## NiAl(110) in contact with LaOBr(001) (matlockite structure)
r2SCAN+rVV10 results
remark: this method failed a lab check: a work of adhesion's change between two substrates
wetting angle θ: 153 °